Computed values

At the hybrid DFT (HSE06) level, Mn on Si's site in amorphous Si2N2O (remark: this method failed its lab check in oxides; a learned potential made the glass) shows a standard deviation of the (+1/0) charge transition level above the VBM across sites of 0.17 eV, a standard deviation of the (0/-1) charge transition level above the VBM across sites of 0.47 eV and a standard deviation of the (-1/-2) charge transition level above the VBM across sites of 0.35 eV.